We ran r²SCAN on Y4S3 [C2/m] and found that its permittivity at 633 nm (ε1) is -8.1 and its permittivity at 633 nm (ε2) is 14.

When Ag1 Cu5 Ru2 [P3m1, No. 156] ([0001] axis strained uniaxially by -3%) is calculated with r²SCAN, the density of states within about 0.2 eV of the Fermi level is 0.753 states/eV per atom, the energy relative to the unstrained cell is 8.899 meV/atom and the uniaxial stress, positive in tension is -7.258 GPa.

We ran r²SCAN on Ag1 Ca2 F8 La1 [I4/mmm, No. 139] and found that its isochoric specific heat at 298 K is 0.560 J/(g K).

When Ga1 Hf1 Ni1 Rh1 [F-43m, No. 216] is calculated with r²SCAN, the states at the Fermi level per eV per atom of its element (Hf 5d) is 0.30, the states at the Fermi level per eV per atom of its element (Ni 3d) is 0.42, the states at the Fermi level per eV per atom of its element (Rh 4d) is 0.44, the states at the Fermi level per eV per atom of its element (Ga 4s) is 0.016 and the states at the Fermi level per eV per atom of its element (Ga 4p) is 0.21.

We ran HSE06 on Al1 Bi2 Br1 Cl4 Te2 [C2/c, No. 15] and found that its calculated least direct gap is 1.55 eV, its calculated band gap with spin-orbit coupling is 0.66 eV and its calculated least direct gap with spin-orbit coupling is 0.66 eV.

When the V_P defect in In1 P1 is calculated with r²SCAN, the metastable transition level above valence band (+3/+2) is 0.11 eV, the metastable transition level above valence band (+2/+1) is -0.20 eV, the metastable transition level above valence band (+1/0) is 0.86 eV and the metastable transition level above valence band (0/-1) is 0.69 eV.

When Cu1 Hf1 Ir1 Rh1 [Pmmm, No. 47] is calculated with r²SCAN, the reflectance (450 nm) is 56 %, the reflectance (550 nm) is 56 %, the reflectance (633 nm) is 57 % and the reflectance (650 nm) is 56 %.

We ran r²SCAN on Al2 As4 Sr3 [C2/c, No. 15] (-0.75% biaxial strain parallel to (100)) and found that its volume is 26.7 Å³/atom.